First-principles data

At the r2SCAN shifted to the HSE06 gap level, Ge(TeO3)2 (P21/c, no. 14) shows a refractive index n along [010] at λ = 589 nm of 1.93, a refractive index at 589 nm nearly normal to the ab plane of 1.94 and a refractive index at 589 nm for light polarized at 3° to a of 2.00.